DFT results

[r2SCAN] orthorhombic VIr₂Pt [Ama2]: modulus of elasticity in shear = 161 GPa, elastic modulus = 414 GPa, Poisson ratio (ν) = 0.29, crystal density = 18.7 g/cm^3, bulk modulus −V(∂P/∂V) = 323 GPa, universal anisotropy index A^U = 0.15
[r2SCAN] Ta5Co [C2/m]: modulus of elasticity in shear = 77.2 GPa, elastic modulus = 205 GPa, Poisson ratio (ν) = 0.33, crystal density = 15.8 g/cm^3, bulk modulus −V(∂P/∂V) = 202 GPa, universal anisotropy index A^U = 0.15
[r2SCAN] BaAgGa2Al [I-4m2]: modulus of elasticity in shear = 35.1 GPa, elastic modulus = 87.2 GPa, Poisson ratio (ν) = 0.24, crystal density = 5.98 g/cm^3, bulk modulus −V(∂P/∂V) = 56.7 GPa, universal anisotropy index A^U = 0.32
[r2SCAN] trigonal La₇Y₂ [P-31m]: modulus of elasticity in shear = 17.6 GPa, elastic modulus = 42.5 GPa, Poisson ratio (ν) = 0.21, crystal density = 5.66 g/cm^3, bulk modulus −V(∂P/∂V) = 24.3 GPa, universal anisotropy index A^U = 1.0